Cd₂HgTe₂Se (space group Cmc2₁) / r2SCAN+rVV10 and r2SCAN / band center of the strongest IR absorption: 137 cm⁻¹ / IIR of the strongest band: 229 km/mol / total infrared intensity: 872 km/mol / highest longitudinal-optic (LO) polar mode frequency: 195 cm⁻¹
AgCd2GaS4 (space group Pmn21) / DFT (r2SCAN) / band center of the strongest IR absorption: 263 cm⁻¹ / IIR of the strongest band: 310 km/mol / total infrared intensity: 2179 km/mol / highest longitudinal-optic (LO) polar mode frequency: 367 cm⁻¹
Al₄Y₂Sr₆O₁₅ (space group C2) / DFT (r2SCAN) / band center of the strongest IR absorption: 779 cm⁻¹ / IIR of the strongest band: 1478 km/mol / total infrared intensity: 18343 km/mol / highest longitudinal-optic (LO) polar mode frequency: 928 cm⁻¹
Li5NCl2 (space group R-3m) / DFT (r2SCAN) / band center of the strongest IR absorption: 414 cm⁻¹ / IIR of the strongest band: 1097 km/mol / total infrared intensity: 3334 km/mol / highest longitudinal-optic (LO) polar mode frequency: 712 cm⁻¹